Simulation summary

Formula & Space group & System & Theory & Remark & Result \\
\hline
Ga4GeSb2Te & I-42m & Cr on Ga's site, in the growth that favours it most & r2SCAN+rVV10 with HSE06 band edges & - & formation energy E$_f$ of the defect with charge +1 for a Fermi level at the top of the valence band 1.91 eV; formation energy E$_f$ of the defect with charge 0 for a Fermi level at the top of the valence band 1.65 eV; formation energy E$_f$ of the defect with charge -1 for a Fermi level at the top of the valence band 2.10 eV; formation energy E$_f$ of the defect with charge -2 for a Fermi level at the top of the valence band 3.09 eV \\
In2SnO5 & Cmcm & interstitial Sn, in the growth that favours it most & r2SCAN with HSE06 band edges & - & formation energy E$_f$ of the defect with charge +2 for a Fermi level at the top of the valence band -3.94 eV; formation energy E$_f$ of the defect with charge +1 for a Fermi level at the top of the valence band -1.13 eV; formation energy E$_f$ of the defect with charge 0 for a Fermi level at the top of the valence band 1.76 eV \\
AgZnVO4 & I-4 & Al on Zn's site, in equilibrium with the phases into which the crystal would decompose & r2SCAN with HSE06 band edges & further charges may be stable & formation energy E$_f$ of the defect with charge +1 for a Fermi level at the top of the valence band -0.96 eV \\
monoclinic Cu2Al2Te3Se & C2, #5 & Er substitutional on Cu, growth conditions giving the lowest defect formation energy & r2SCAN+rVV10 with HSE06 band edges & further charges may be stable & formation energy E$_f$ of the defect with charge -4 for a Fermi level at the top of the valence band 12.72 eV \\
K3Na2SnP3 & Cmce & interstitial P, in the growth that favours it most & r2SCAN+rVV10 with HSE06 band edges & further charges may be stable & formation energy E$_f$ of the defect with charge +2 for a Fermi level at the top of the valence band 0.60 eV; formation energy E$_f$ of the defect with charge +1 for a Fermi level at the top of the valence band 0.75 eV; formation energy E$_f$ of the defect with charge 0 for a Fermi level at the top of the valence band 1.26 eV; formation energy E$_f$ of the defect with charge -1 for a Fermi level at the top of the valence band 2.77 eV \\
monoclinic PdSe$_2$ & P2$_1$/c, monoclinic & F$_{\mathrm{Se}}$ defect, in the growth limit that most favours this defect & r2SCAN+rVV10 with HSE06 band edges & further charges may be stable & formation energy E$_f$ of the defect with charge +1 for a Fermi level at the top of the valence band 1.89 eV; formation energy E$_f$ of the defect with charge -1 for a Fermi level at the top of the valence band 1.79 eV; formation energy E$_f$ of the defect with charge -2 for a Fermi level at the top of the valence band 3.23 eV; formation energy E$_f$ of the defect with charge -3 for a Fermi level at the top of the valence band 4.52 eV \\
monoclinic ordered In$_{0.25}$Ga$_{0.75}$N & Cm, monoclinic & O$_{\mathrm{N}}$ defect, 2a site (0.43, 0, 0.74), in equilibrium with the host's decomposition products & r2SCAN with HSE06 band edges & further charges may be stable & formation energy E$_f$ of the defect with charge +1 for a Fermi level at the top of the valence band -1.42 eV; formation energy E$_f$ of the defect with charge 0 for a Fermi level at the top of the valence band 0.74 eV \\
orthorhombic Y$_2$CaS$_4$ & Pnma, orthorhombic & Tb$_{\mathrm{Ca}}$ defect, in the growth limit that most favours this defect & r2SCAN with HSE06 band edges & further charges may be stable & formation energy E$_f$ of the defect with charge +1 for a Fermi level at the top of the valence band -2.44 eV; formation energy E$_f$ of the defect with charge 0 for a Fermi level at the top of the valence band -0.01 eV \\
monoclinic ordered CuAlTe$_{1.5}$S$_{0.5}$ & C2, monoclinic & V$_{\mathrm{S}}$ defect, in the growth limit that most favours this defect & r2SCAN+rVV10 with HSE06 band edges & - & formation energy E$_f$ of the defect with charge 0 for a Fermi level at the top of the valence band 2.02 eV; formation energy E$_f$ of the defect with charge -1 for a Fermi level at the top of the valence band 3.42 eV; formation energy E$_f$ of the defect with charge -2 for a Fermi level at the top of the valence band 5.20 eV; formation energy E$_f$ of the defect with charge -3 for a Fermi level at the top of the valence band 7.93 eV \\
LaGaOS2 & Pbcm & F on O's site, in the growth that favours it most & r2SCAN with HSE06 band edges & - & formation energy E$_f$ of the defect with charge -1 for a Fermi level at the top of the valence band 4.64 eV \\
Mg2GeO4 & Pnma & Sm on Mg's site, site 4c at 0.22 0.25 0.49, in the growth that favours it most & r2SCAN with HSE06 band edges & - & formation energy E$_f$ of the defect with charge +1 for a Fermi level at the top of the valence band -2.23 eV; formation energy E$_f$ of the defect with charge -1 for a Fermi level at the top of the valence band 7.56 eV \\
c-Si & - & Er$_{\mathrm{Si}}$ defect, in the growth limit that most favours this defect & r2SCAN with HSE06 band edges & - & formation energy E$_f$ of the defect with charge 0 for a Fermi level at the top of the valence band 4.10 eV; formation energy E$_f$ of the defect with charge -1 for a Fermi level at the top of the valence band 4.85 eV \\